PBEsol predicts that Cs2BaPb2Te4 [C2/m] has a conventional cell volume of 762.7 Å³ and a number of atoms in the cell of 18. MACE-MPA-0 (machine-learned potential) gives B7N5P2 [I-4m2, No. 119] (remark: doubtful: it relaxed to a cell whose proportions differ from the given one's by over 8%) a conventional cell volume (Z = 2) of 205.9 Å³. LDA predicts that Cd2SeTe [P4/nmm] has a conventional cell volume of 193.5 Å³, a number of formula units Z of 2 and a volume per atom of 24.19 Å³. r2SCAN gives Li6AsSb [P-6m2, No. 187] a conventional cell volume of 142.1 Å³ and a number of atoms in the cell of 8. PBEsol predicts that chalcopyrite AuInS2 has a conventional cell volume (Z = 4) of 377.6 Å³. GFN1-xTB (tight binding) gives zinc-blende BP [F-43m] a conventional cell volume (Z = 4) of 95.74 Å³ and a volume per atom of 11.97 Å³. r2SCAN+rVV10 gives RbMnAs [P4/nmm, No. 129] a conventional cell volume (Z = 2) of 156.2 Å³ and a volume per atom of 26.04 Å³. r2SCAN+rVV10 predicts that V2MoO8 [Pmmn] has a conventional cell volume (Z = 2) of 284.2 Å³. PBEsol predicts that FeB-type LaSi has a conventional cell volume of 198.0 Å³ and a number of formula units Z of 4. r2SCAN+rVV10 gives InTaI6 [C2/m, No. 12] a conventional cell volume of 638.9 Å³, a number of formula units Z of 2 and a volume per atom of 39.93 Å³. r2SCAN predicts that Li2BeSiO4 [Pmn2_1, No. 31] has a conventional cell volume of 139.4 Å³ and a number of formula units Z of 2. r2SCAN gives InB3N2As2 [P3m1, No. 156] a conventional cell volume (8 atoms) of 99.09 Å³ and a volume per atom of 12.39 Å³. r2SCAN predicts that NbV4Mo3 [Pmmm, No. 47] has a conventional cell volume (8 atoms) of 116.9 Å³ and a volume per atom of 14.61 Å³. r2SCAN gives Zn2TlSb2 [I4/mmm, No. 139] a conventional cell volume of 265.0 Å³ and a number of atoms in the cell of 10. r2SCAN gives Co2VO6 [P4_2/mnm, No. 136] a conventional cell volume of 160.4 Å³ and a number of formula units Z of 2. r2SCAN+rVV10 gives Sb2B4O8(C2O4) [P2_1/c, No. 14] a conventional cell volume of 466.4 Å³ and a number of atoms in the cell of 40.